formula, symmetry, method, result
CsKWBr₆, F4̄3m, r²SCAN, volume of the unit cell 1184 Å³; number of formula units Z 4; volume per atom 32.90 Å³
Sr₂Al₂O₅, P4/mmm, r²SCAN, unit-cell volume 107.8 Å³; number of formula units Z 1
In₂Sn₃Bi₂, Pnnm, r²SCAN+rVV10, volume of the conventional unit cell (14 atoms) 400.0 Å³; volume per atom 28.57 Å³
CaAl2Te4, P4/nbm, MACE-MPA-0 (machine-learned potential), volume of the conventional unit cell 456.9 Å³; number of atoms in the cell 14
alpha-tin, -, HSE, conventional cell volume (8 atoms) 281.9 Å³
1T-titanium diselenide, P3̄m1, PBE+D3(BJ), volume of the unit cell (Z = 1) 61.63 Å³
Ba2TiMoO6, Fm-3m, r²SCAN, cell volume (40 atoms) 521.2 Å³
Mg₂LiAlSe₄, I4̄2m, HSE, volume of the conventional unit cell (16 atoms) 396.3 Å³; volume per atom 24.77 Å³
SnGeTiO₆, P312, r²SCAN, unit-cell volume 94.15 Å³; number of atoms in the cell 9
LaYSc, I4mm, r²SCAN, unit-cell volume (Z = 2) 192.4 Å³
ordered Sn₀.₁Si₀.₉, I4̄, GFN1-xTB (tight binding), cell volume 454.0 Å³; number of atoms in the cell 20
UReB₃, P6₃/mmc, rMS-RPBEl, cell volume V 112.0 Å³; number of formula units Z 2
W₂Ta, P3̄m1, PET-MAD-S 1.6 (machine-learned potential), unit cell volume (3 atoms) 49.63 Å³
Ti₃W, Cmcm, r²SCAN+SOC, unit cell volume (16 atoms) 264.3 Å³
MgTiN₂, I4̄2d, r²SCAN, cell volume 199.6 Å³; number of atoms in the cell 16; volume per atom 12.47 Å³
Mg₂CrO₄, Fd3̄m, r²SCAN, conventional cell volume 569.0 Å³; number of formula units Z 8